Crystal, Symmetry, Theory, Cell volume [Å³], Number of formula units Z
Ni2 Pt1 Ta1, P4/mmm, r2SCAN, 53.29, 1